[perturbation theory (r2SCAN)] orthorhombic HgS (Pnma, no. 62), temperature: 900, bands: hse06, carriers: electrons, doping: 19: electronic permittivity, as AMSET was given it = 7.0
[perturbation theory (r2SCAN)] tetragonal Zn5TeSe4 (I-4m2, no. 119): electronic permittivity, as AMSET was given it = 6.7
[perturbation theory (r2SCAN)] MgCd3Sb8 (C222), temperature: 600, bands: hse06, carriers: holes, doping: 19: electronic permittivity, as AMSET was given it = 16.5
[perturbation theory (r2SCAN)] trigonal ZrSe2 (P-3m1, no. 164), temperature: 300, bands: hse06, carriers: electrons, doping: 19: electronic permittivity, as AMSET was given it = 10.7